Simulation summary

r²SCAN gives interstitial He in Y2Zr5O13 [P1] a difference in total cell magnetic moment (with minus without one interstitial He atom) of 0.00 μB.